Calculated properties

Within strained cells' levels (r²SCAN, without spin-orbit coupling), cubic AcAs [Fm-3m] (temperature: 600, bands: hse06, carriers: electrons, doping: 19) is found to have an electrons' deformation potential of 4.6 eV.
orthorhombic BaCuScS3 [Cmcm] was studied in strained cells' levels (r²SCAN, without spin-orbit coupling), where its electrons' deformation potential equals 1.5 eV.